Calculated properties

Formula	Space group	System	Functional	Result	experiment
In4Sb3Se	I-42m	-	r2SCAN+rVV10	In 5s contribution to N(E_F) in states per eV per In atom 0.15; In 5p contribution to N(E_F) in states per eV per In atom 0.15; Sb 5s contribution to N(E_F) in states per eV per Sb atom 0.042; Sb 5p contribution to N(E_F) in states per eV per Sb atom 0.16; Se 4p contribution to N(E_F) in states per eV per Se atom 0.14	-
CdZn3Sn2O8	R-3m	-	PBEsol	bulk elastic modulus 159 GPa	-
BP	P63mc	-	r2SCAN+rVV10	modulus of rigidity (G) 174 GPa; elastic modulus (E) 391 GPa	BP (F-43m): shear modulus = 136 GPa, Young's modulus = 324 GPa
gamma-MoC	-	(10-10) in-plane biaxial strain of +3%	r2SCAN	minimum optical phonon frequency ω_min at the Γ point (imaginary modes negative) 418.7 1/cm	-